When rhombohedral Na$_2$BiPuO$_6$ (space group R3) is calculated with r²SCAN+U, the unit cell volume (hexagonal axes) is 428.4 Å³ and the number of atoms in the cell is 30.

We ran r²SCAN+rVV10 on InSbTe (space group R-3m) and found that its cell volume V (hexagonal axes) is 621.5 Å³ and its number of atoms in the cell is 18.

When monoclinic TeCl$_4$ (space group C2/c) is calculated with optB88-vdW, the unit cell volume is 2352 Å³ and the number of formula units Z is 16.

When orthorhombic CaZrF$_6$ (space group Cmme) is calculated with r²SCAN, the unit cell volume (32 atoms) is 409.6 Å³.

We ran MACE-MPA-0 (machine-learned potential) on orthorhombic MgYZn$_4$ (space group Immm) and found that its unit cell volume is 227.4 Å³ and its number of formula units Z is 2.

We ran SOGGA on NiAuSn4 (space group P4/mmm) and found that its conventional cell volume is 132.0 Å³ and its number of atoms in the cell is 6.

We ran GGA-PBEsol on cubic Ga (space group Pa-3) and found that its unit cell volume (8 atoms) is 145.3 Å³.

When monoclinic C$_{16}$H$_{12}$B$_2$Mn$_2$O$_6$ (space group P2$_1$/c) is calculated with r²SCAN+rVV10, the conventional cell volume (76 atoms) is 806.4 Å³.